Ga4CuRh5 (No. 123) by PET-OMat-S (machine-learned potential) -> volume of the unit cell 138.1 Å³, number of formula units Z 1, volume per atom 13.81 Å³
Mo3Hf2Si4 (No. 14) by PBEsol -> volume of the unit cell (18 atoms) 273.3 Å³, volume per atom 15.18 Å³
CsCl-type InLa (Pm-3m) by PBEsol -> volume of the unit cell 59.11 Å³, number of formula units Z 1
TiAg2SrF8 (No. 10) by r2SCAN -> volume of the unit cell 178.7 Å³, number of atoms in the cell 12
Mo4NbZrS12 (No. 8) by r2SCAN+rVV10 -> volume of the unit cell 676.0 Å³, number of formula units Z 2
SbNbS4 (No. 187) by rev-vdW-DF2 -> volume of the unit cell 125.9 Å³, number of formula units Z 1
NbMoCN (No. 156) by PET-OMAD-S (machine-learned potential) -> volume of the unit cell (Z = 1) 41.79 Å³
In2AuBaGe (No. 107) by HSE06 -> volume of the unit cell 259.7 Å³, number of atoms in the cell 10
SOBr2 (No. 11) by SevenNet-l3i5+D3(BJ) (machine-learned potential) -> volume of the unit cell (Z = 2) 216.9 Å³, volume per atom 27.12 Å³
IrCs4O4 (No. 12) by HSE06 -> volume of the unit cell (Z = 2) 456.3 Å³
Zn2MgP2 (No. 164) by r2SCAN -> volume of the unit cell (Z = 1) 86.35 Å³
o-SiP by BLYP (remark: it relaxed far from the starting structure) -> volume of the unit cell 1733 Å³, number of formula units Z 24
CdAt2 (I-42d) by PET-MAD-S 1.6 (machine-learned potential) (remark: doubtful: it relaxed to a cell whose proportions differ from the given one's by over 8%) -> volume of the unit cell 524.8 Å³, number of formula units Z 4
Li4Cu2GaGe (P-4m2) by r2SCAN -> volume of the unit cell (8 atoms) 104.3 Å³, volume per atom 13.04 Å³
PdCu2Al (F-43m) by PBEsol -> volume of the unit cell (Z = 4) 205.0 Å³
PdPtGeSi (No. 11) by PET-MAD-S 1.6 (machine-learned potential) -> volume of the unit cell (8 atoms) 125.4 Å³
Cs2AlH5 (P4/mmm) by r2SCAN -> volume of the unit cell (Z = 1) 159.2 Å³
Cr2NbCN2 (No. 156) by PBEsol -> volume of the unit cell (Z = 1) 53.88 Å³
Ni4HfAs2 (No. 136) by r2SCAN -> volume of the unit cell (Z = 2) 182.3 Å³, volume per atom 13.02 Å³
Ag2TiSe3 (Cmc21) by MACE-MPA-0 (machine-learned potential) -> volume of the unit cell 651.9 Å³, number of atoms in the cell 24, volume per atom 27.16 Å³
HgCuAg2As2S6 (No. 1) by PET-OMat-S (machine-learned potential) -> volume of the unit cell (12 atoms) 268.7 Å³
MgSrGe (No. 62) by r2SCAN -> volume of the unit cell (12 atoms) 309.0 Å³, volume per atom 25.75 Å³
Zn5Y4Ge6 (No. 36) by r2SCAN -> volume of the unit cell (60 atoms) 1193 Å³
CaHg2Ge (No. 225) by PET-OMAD-S (machine-learned potential) -> volume of the unit cell (Z = 4) 359.7 Å³, volume per atom 22.48 Å³